Calculated properties

At the r2SCAN+rVV10 level, Sr2Pd (C2/m) shows an interband ε2 (3 eV) of 4.8 and an interband ε2 (5 eV) of 2.7. According to DFT-r2SCAN, LaY3Pd12 (P4/mmm) has an interband ε2 (0.5 eV) of 6.2, an interband ε2 (0.75 eV) of 1.9, an interband ε2 (1 eV) of 1.2, an interband ε2 (1.25 eV) of 3.1, an interband ε2 (1.5 eV) of 11 and an interband ε2 (2 eV) of 13. According to DFT-r2SCAN, CoGaSn (F-43m) has an interband ε2 (0.5 eV) of 43, an interband ε2 (0.75 eV) of 15, an interband ε2 (1 eV) of 14, an interband ε2 (1.25 eV) of 16, an interband ε2 (1.5 eV) of 13 and an interband ε2 (2 eV) of 15. According to DFT-r2SCAN, Au2ZnGa8 (C2/m) has an interband ε2 (3 eV) of 16 and an interband ε2 (5 eV) of 3.5. According to DFT-r2SCAN, CaPtCuGa2 (P4/nmm) has an interband ε2 (0.5 eV) of 80, an interband ε2 (0.75 eV) of 53, an interband ε2 (1 eV) of 43, an interband ε2 (1.25 eV) of 36, an interband ε2 (1.5 eV) of 27 and an interband ε2 (2 eV) of 12. According to DFT-r2SCAN, SrPt2Ga2 (I4/mmm) has an interband ε2 (3 eV) of 9.2 and an interband ε2 (5 eV) of 5.5. According to DFT-r2SCAN, Ca6As3O2 (I4/mmm) has an interband ε2 (0.5 eV) of 19, an interband ε2 (0.75 eV) of 7.6, an interband ε2 (1 eV) of 4.2, an interband ε2 (1.25 eV) of 1.9, an interband ε2 (1.5 eV) of 0.55 and an interband ε2 (2 eV) of 0.12. At the DFT-r2SCAN level, ScZr2Si2 (P4/mbm) shows an interband ε2 (3 eV) of 14 and an interband ε2 (5 eV) of 10. At the r2SCAN+rVV10 level, ordered SrAuSb0.5P0.5 (P-6m2) shows an interband ε2 (0.5 eV) of 5.5, an interband ε2 (0.75 eV) of 7.0, an interband ε2 (1 eV) of 4.6, an interband ε2 (1.25 eV) of 5.4, an interband ε2 (1.5 eV) of 5.1 and an interband ε2 (2 eV) of 15. At the DFT-r2SCAN level, Nb6RuZn (Pm-3) shows an interband ε2 (0.5 eV) of 123, an interband ε2 (0.75 eV) of 76, an interband ε2 (1 eV) of 67, an interband ε2 (1.25 eV) of 64, an interband ε2 (1.5 eV) of 55 and an interband ε2 (2 eV) of 33. According to DFT-r2SCAN, PdPtBi (C2/m) has an interband ε2 (3 eV) of 10 and an interband ε2 (5 eV) of 6.8. According to DFT-r2SCAN, Ba2AgTl3 (Cm) has an interband ε2 (3 eV) of 12 and an interband ε2 (5 eV) of 3.8. According to DFT-r2SCAN, PdAg2Bi (F-43m) has an interband ε2 (3 eV) of 15 and an interband ε2 (5 eV) of 4.8. According to DFT-r2SCAN, Ag5Au3 (I-4m2) has an interband ε2 (3 eV) of 4.6 and an interband ε2 (5 eV) of 4.3. According to DFT-r2SCAN, BaPdAl3 (Cmcm) has an interband ε2 (0.5 eV) of 69, an interband ε2 (0.75 eV) of 58, an interband ε2 (1 eV) of 41, an interband ε2 (1.25 eV) of 29, an interband ε2 (1.5 eV) of 23 and an interband ε2 (2 eV) of 14. At the DFT-r2SCAN level, ZrMoAl (Imma) shows an interband ε2 (3 eV) of 15 and an interband ε2 (5 eV) of 7.6. At the DFT-r2SCAN level, Sc4Ni2RuGa (R-3m) shows an interband ε2 (3 eV) of 12 and an interband ε2 (5 eV) of 11. At the DFT-r2SCAN level, YMgIn (P63/mmc) shows an interband ε2 (0.5 eV) of 30, an interband ε2 (0.75 eV) of 33, an interband ε2 (1 eV) of 46, an interband ε2 (1.25 eV) of 27, an interband ε2 (1.5 eV) of 19 and an interband ε2 (2 eV) of 13. According to DFT-r2SCAN, Ti4CrPd3 (P4/mmm) has an interband ε2 (3 eV) of 16 and an interband ε2 (5 eV) of 10. According to DFT-r2SCAN, Ti3ZnC2 MAX phase has an interband ε2 (3 eV) of 16 and an interband ε2 (5 eV) of 12. According to DFT-r2SCAN, SrAu7In2Si2 (C2/m) has an interband ε2 (3 eV) of 10 and an interband ε2 (5 eV) of 4.9. At the DFT-r2SCAN level, ordered Zr0.5Ti0.5Rh (P4/mmm) shows an interband ε2 (3 eV) of 17 and an interband ε2 (5 eV) of 12. At the DFT-r2SCAN level, NdIrSi3 (I4mm) shows an interband ε2 (3 eV) of 19 and an interband ε2 (5 eV) of 8.7. At the DFT-r2SCAN level, V5Ru6Rh (Immm) shows an interband ε2 (3 eV) of 36 and an interband ε2 (5 eV) of 10. At the DFT-r2SCAN level, Pd3PtIn2 (Cmmm) shows an interband ε2 (0.5 eV) of 42, an interband ε2 (0.75 eV) of 45, an interband ε2 (1 eV) of 42, an interband ε2 (1.25 eV) of 32, an interband ε2 (1.5 eV) of 23 and an interband ε2 (2 eV) of 19. At the r2SCAN+rVV10 level, 3R graphite (C) shows an interband ε2 (3 eV) of 5.3 and an interband ε2 (5 eV) of 3.6. At the DFT-r2SCAN level, LaRh4In6 (I-42m) shows an interband ε2 (0.5 eV) of 101, an interband ε2 (0.75 eV) of 51, an interband ε2 (1 eV) of 35, an interband ε2 (1.25 eV) of 26, an interband ε2 (1.5 eV) of 22 and an interband ε2 (2 eV) of 17. At the DFT-r2SCAN level, La2YInC (P4/mmm) shows an interband ε2 (0.5 eV) of 28, an interband ε2 (0.75 eV) of 23, an interband ε2 (1 eV) of 21, an interband ε2 (1.25 eV) of 22, an interband ε2 (1.5 eV) of 22 and an interband ε2 (2 eV) of 17. At the DFT-r2SCAN level, Pd3Pt2Sn2 (C2/m) shows an interband ε2 (3 eV) of 9.4 and an interband ε2 (5 eV) of 7.2. According to DFT-r2SCAN, Sc3Ag4Al4 (Immm) has an interband ε2 (3 eV) of 11 and an interband ε2 (5 eV) of 7.6. According to DFT-r2SCAN, Mg3Ni2PtIn3 (P-62m) has an interband ε2 (0.5 eV) of 73, an interband ε2 (0.75 eV) of 56, an interband ε2 (1 eV) of 49, an interband ε2 (1.25 eV) of 34, an interband ε2 (1.5 eV) of 19 and an interband ε2 (2 eV) of 19. According to DFT-r2SCAN, YSc2Ni2 (P4/mbm) has an interband ε2 (3 eV) of 12 and an interband ε2 (5 eV) of 5.9.